First-principles data

Formula  Symmetry  System  Method  Result
Sr2PtGe3  Fmmm  Ge 3d core level, reference: germanium, in space group 227  r2SCAN meta-GGA  Fermi-level-referenced binding energy (BE) 28.53 eV; XPS chemical shift -0.83 eV; initial-state core-level shift -0.46 eV; final-state contribution to the core-level shift -0.37 eV
MgAs$_{2}$O$_{6}$  P$\bar{3}$1m, no. 162  T/K = 600  r2SCAN meta-GGA  phonon thermal conductivity (κ$_{ph}$) 8.8 W m-1 K-1; isotopically pure lattice thermal conductivity 8.8 W m-1 K-1; lattice thermal conductivity including grain-boundary scattering (100 nm grains) 7.0 W m-1 K-1; lattice thermal diffusivity α$_{L}$ 2.4 mm²/s; C$_{V}$ 3.71 MJ/(m³ K); anharmonic linewidth/frequency (heat-capacity-weighted, %) 2.1